CSi7 (P-4m2, tetragonal)
functional: PBEsol
unit cell volume (8 atoms): 138.1 Å³
volume per atom: 17.26 Å³

PbMg2ZnTe4 (Pmm2)
functional: HSE06
unit cell volume (8 atoms): 283.2 Å³

Ga4PSb3 (P-4m2, tetragonal)
functional: SevenNet-0+D3(BJ) (machine-learned potential)
volume of the conventional unit cell: 209.1 Å³
number of formula units Z: 1

double half-Heusler InNi2Ti2Sb
functional: PBEsol+U
cell volume (Z = 4): 393.9 Å³
volume per atom: 16.41 Å³